Task: estimate the r2SCAN result for Ta7Cr [R-3m].
Answer: unit cell volume (hexagonal axes, 48 atoms) 841.0 Å³ and volume per atom 17.52 Å³

Q: What does PET-MAD-S 1.6+D3(BJ) (machine-learned potential) give for AgSbF4 [P4/mmm]?
A: The volume of the unit cell (Z = 1) is 86.61 Å³.

Q: What does SevenNet-0 (machine-learned potential) give for ordered Sn0.25Si0.5Ge0.25O2 [P-1]?
A: The cell volume V is 113.8 Å³ and the number of atoms in the cell is 12.

Q: What does PBE give for Sn3Si5 [R3m]?
A: The cell volume (hexagonal axes) is 622.6 Å³ and the number of formula units Z is 3.

Task: estimate the r2SCAN result for Mg2ZnN2 [P-3m1].
Answer: volume of the unit cell 56.20 Å³, number of formula units Z 1 and volume per atom 11.24 Å³

Task: estimate the LDA result for zinc-blende AlN.
Answer: cell volume V (8 atoms) 82.35 Å³ and volume per atom 10.29 Å³

Task: estimate the SevenNet-0 (machine-learned potential) result for TiNb3C2 [P3m1].
Answer: cell volume V (6 atoms) 84.22 Å³

Q: What does PBE give for ordered GaP0.875Sb0.125 [Cm]?
A: The conventional cell volume is 699.5 Å³ and the number of atoms in the cell is 32.

Task: estimate the r2SCAN result for CsPdO6I [P312].
Answer: volume of the unit cell (Z = 1) 158.2 Å³ and volume per atom 17.58 Å³

Task: estimate the r2SCAN result for SrTa2Sb2O9 [Fmm2].
Answer: unit cell volume (Z = 4) 780.6 Å³ and volume per atom 13.94 Å³

Task: estimate the r²SCANh result for TbN [Fm-3m].
Answer: volume of the conventional unit cell 119.2 Å³ and number of formula units Z 4

Q: What does r2SCAN give for K2NiH5 [P4/mmm]?
A: The unit cell volume (Z = 1) is 114.3 Å³ and the volume per atom is 14.29 Å³.

Q: What does PW91 give for ordered In0.5Al0.5N [R-3m]?
A: The volume of the unit cell (hexagonal axes) is 128.5 Å³ and the number of atoms in the cell is 12.

Task: estimate the r²SCAN+rVV10 result for KNO3 phase II.
Answer: unit cell volume (Z = 4) 297.8 Å³

Q: What does r2SCAN give for BaAu4In2Bi [R-3m]?
A: The unit cell volume (hexagonal axes, Z = 3) is 609.8 Å³.

Q: What does r²SCAN+D3(BJ) give for SiSe2 [I4/mcm]?
A: The conventional cell volume (Z = 4) is 361.0 Å³.

Task: estimate the MACE-MPA-0 (machine-learned potential) result for Fe11Si5 [Pm-3m].
Answer: conventional cell volume (16 atoms) 175.0 Å³

Task: estimate the r²SCANh result for ZrS2 [Fd-3m].
Answer: volume of the conventional unit cell 1140 Å³ and number of atoms in the cell 48

Q: What does r²SCAN+rVV10 give for BaFeB [P4/nmm]?
A: The volume of the unit cell is 132.6 Å³ and the number of atoms in the cell is 6.

Q: What does PBEsol give for V2MoSi [P42/mmc]?
A: The cell volume V is 105.6 Å³, the number of formula units Z is 2 and the volume per atom is 13.20 Å³.

Q: What does PBE give for monoclinic NiP2?
A: The volume of the conventional unit cell is 179.3 Å³ and the number of formula units Z is 4.

Q: What does HSE06 give for SrLaAuO4 [I4mm]?
A: The cell volume (Z = 2) is 217.6 Å³.

Task: estimate the r²SCAN+D3(BJ)+SOC result for Hf2PdAg3 [P4mm].
Answer: unit cell volume 105.8 Å³ and number of atoms in the cell 6

Q: What does SevenNet-0 (machine-learned potential) give for BiVO3 [R3m]?
A: The conventional cell volume (hexagonal axes, 15 atoms) is 202.4 Å³.

Task: estimate the r2SCAN result for MgRh3B [Pm-3m].
Answer: cell volume V (Z = 1) 67.46 Å³

Task: estimate the PBEsol result for PdCu7In4 [P-3m1].
Answer: cell volume V 177.2 Å³, number of atoms in the cell 12 and volume per atom 14.76 Å³

Q: What does r²SCAN+rVV10 give for Cr2RuSb6 [Pbca]?
A: The cell volume (Z = 4) is 829.4 Å³.

Task: estimate the r2SCAN result for fluorite-type LaH2 [Fm-3m].
Answer: unit cell volume 182.0 Å³ and number of atoms in the cell 12

Task: estimate the PBEsol result for AuAg2 [Fm-3m].
Answer: unit cell volume (12 atoms) 244.0 Å³

Q: What does r2SCAN give for ZrIrNiSi2 [I-4m2]?
A: The unit cell volume (Z = 2) is 145.1 Å³.

Task: estimate the HISS result for SrRu2Si2 [I4/mmm].
Answer: conventional cell volume (10 atoms) 181.4 Å³ and volume per atom 18.14 Å³

Q: What does r2SCAN give for YCo4B [P6/mmm]?
A: The unit cell volume (12 atoms) is 147.6 Å³.